r2SCAN run on lithium indium tungstate (LiInW2O8) [C2/c], (110) surface, O termination above O, from the bulk band edges finished: E_vac − E_CBM = 5.31 eV